According to HSE06+D3, InAsSe (space group Pnma) (remark: relaxed again to a volume 9% smaller than its try's, with a line 88% as strong at 206 cm⁻¹) has a dominant Raman peak frequency from the HSE06 hybrid functional of 189 cm⁻¹.